DFT results

* RbHSeO3 (P1): r2SCAN meta-GGA formation energy -1.27 eV per atom
* hexagonal Sc<sub>6</sub>CoBi<sub>2</sub> (P-62m): r2SCAN meta-GGA formation energy -0.50 eV per atom
* monoclinic Ba<sub>2</sub>AcN<sub>2</sub>Cl (Cm): r2SCAN meta-GGA electronic permittivity 5.68
* cubic SrLaC<sub>3</sub> (I2<sub>1</sub>3): r2SCAN meta-GGA volume 17.7 Å³ per atom
* orthorhombic SrNi<sub>2</sub>Ge (Cmcm): r2SCAN meta-GGA width of the hyperbolic range of photon energy 0.37 eV, chroma C* 7, lightness L* 78, redness a* -1, yellowness b* 7, least plasma energy over polarisations 1.02 eV
* hexagonal HfFe<sub>3</sub>Ir<sub>8</sub> (P-62m): r2SCAN meta-GGA formation energy -0.22 eV per atom
* tetragonal La<sub>2</sub>O<sub>2</sub>Te (I4/mmm): DD-r²SCANH with spin-orbit coupling excess of the least direct gap over the band gap by DD-r2SCANH 0.16 eV
* Ti2CuAl (P3m1): GGA-PBEsol lowest optical phonon at the zone centre (negative if imaginary) 102.5 cm⁻¹
* tetragonal SrCu<sub>4</sub>Sn<sub>2</sub> (I4/mcm), (100)-oriented surface, alternative termination: GGA-PBE surface energy 0.83 J/m²
* orthorhombic NbTiMo<sub>2</sub> (Cmmm): GGA-PBEsol phonon-limited resistivity at 300 K 15.6 μΩ cm
* tetragonal PtGa<sub>2</sub>Se<sub>4</sub> (I4/m): r²SCAN+rVV10 density 6.61 g/cm³, energy above competing phases 41 meV/atom, cohesive energy 3.86 eV/atom
* cubic Na<sub>3</sub>CaLuSe<sub>4</sub> (P-43m): SevenNet-l3i5 (machine-learned potential) lowest optical phonon at the zone centre (negative if imaginary) 34.48 cm⁻¹